DFT results

When trigonal Au7P10I [P-31m] is calculated with r²SCAN with spin–orbit coupling (remark: The undoped crystal's own electrons and holes change the coefficient by 10 μV/K or more up to 10¹⁸ per cm³ at 600 K and up to 10¹⁹ at 900 K, and the second set's often at heavier doping and lower temperature too. Those values, of which some even have their sign reversed, hang on the gap, and on giving electrons and holes the same relaxation time. r2SCAN usually makes a gap too narrow. HSE06 gives these bands a gap of 0.83 eV), the relaxation-time-normalized electrical conductivity of the undoped crystal parallel to the a axis at room temperature is 5.6e-05 ×10¹⁸ per Ω m s, the relaxation-time-normalized electrical conductivity of the undoped crystal parallel to the a axis at 600 K is 0.035 ×10¹⁸ per Ω m s, the relaxation-time-normalized electrical conductivity of the undoped crystal parallel to the a axis at 900 K is 0.36 ×10¹⁸ per Ω m s, the c-axis electrical conductivity per relaxation time σ/τ of the undoped material at room temperature is 5.6e-05 ×10¹⁸ per Ω m s, the c-axis electrical conductivity per relaxation time σ/τ of the undoped material at 600 K is 0.037 ×10¹⁸ per Ω m s and the c-axis electrical conductivity per relaxation time σ/τ of the undoped material at 900 K is 0.41 ×10¹⁸ per Ω m s.
We ran r²SCAN on tetragonal CuAl3As2Se2 [P-4m2] (lattice parameters set to CuAl3As2Te2 values) (remark: doubtful) and found that its static dielectric constant κ is 11.2.
When monoclinic Ti4GaSn [C2/m] is calculated with r²SCAN, the bulk modulus B0 is 125 GPa.
We ran r²SCAN on triclinic PtSi3As2 [P1] and found that its vibrational Helmholtz energy A_vib at 50 K is 48 meV atom⁻¹, its vibrational Helmholtz energy A_vib at 100 K is 45 meV atom⁻¹, its vibrational Helmholtz energy A_vib at 200 K is 33 meV atom⁻¹, its vibrational Helmholtz energy A_vib at 298 K is 12 meV atom⁻¹, its vibrational Helmholtz energy A_vib at 600 K is -94 meV atom⁻¹ and its vibrational Helmholtz energy A_vib at 1000 K is -291 meV atom⁻¹.
We ran r²SCAN with HSE06 band edges on substitutional N on the S site in tetragonal SiS2 and found that its full width at half maximum of the emission band at room temperature for electron capture at charge 0 is 0.49 eV.
When hexagonal Na3Sb [P63/mmc] is calculated with HSE06 with spin–orbit coupling, the intrinsic Seebeck coefficient along the a axis at 600 K is -497 μV K⁻¹, the intrinsic Seebeck coefficient along the a axis at 900 K is -344 μV K⁻¹, the Seebeck tensor component Scc at 600 K without doping is -714 μV K⁻¹ and the Seebeck tensor component Scc at 900 K without doping is -478 μV K⁻¹.
When tetragonal Ti4CrAu3 [P4/mmm] is calculated with r²SCAN, the average QTAIM atomic volume of Ti is 10.9 Å3, the average QTAIM atomic volume of Cr is 16.8 Å3 and the average QTAIM atomic volume of Au is 23.3 Å3.
We ran r²SCAN+U on rhombohedral ZnMn3O7 [R-3] and found that its bulk modulus B0 is 115 GPa.